Simulation summary

formula, symmetry, functional, direction-averaged lattice contribution to the thermal conductivity at 300 K [W m-1 K-1], lattice thermal conductivity (κxx + κyy + κzz)/3 at 300 K with one isotope per element [W m-1 K-1]
rock-salt SrS, Fm-3m, PBEsol, 12.55, 12.65